First-principles data

Formula & Space group & Theory & Lowest zone-centre optic mode frequency (negative when imaginary) [cm-1] \\
\hline
CaNiZnSi2 & I-4m2 & DFT (r2SCAN) & 112.7 \\
monoclinic RbO$_2$F$_2$ & C2/m & hybrid DFT (HSE06) & -72.37 \\